Simulation summary

Formula; Symmetry; Theory; Remark; Magnetic moment [μB/formula unit]
NaH6TeO6F; R3; r²SCAN+rVV10; -; 0.00
AlC2GaMn4; P-6m2; optB88-vdW; other calculations of this phase find no net moment; 6.28
CrInO2; R-3m; r²SCAN+rVV10; other calculations of this phase find no net moment; 2.99
LiMnVO4; Cmcm; DFT (r2SCAN); not the ground state; 5.00
HfIr6Ta; Fm-3m; DFT (r2SCAN); -; 0.00
La3O6Y; R-3; hybrid DFT (HSE06); -; 0.00
Th3P4-type Nd3Te4; -; DFT (PBE); 4f moments left out; 0.00
Mg2MnNi2Ga; C2; DFT (r2SCAN); -; 0.00
Al2Cu3Sc; P-3m1; DFT (r2SCAN); -; 0.00
Ti2AlC MAX phase; P63/mmc; DFT (r2SCAN); -; 0.00
L12 Ni3Sn; Pm-3m; DFT (r2SCAN); -; 0.00
C4N8SnY2; P21/m; DFT (r2SCAN); -; 0.00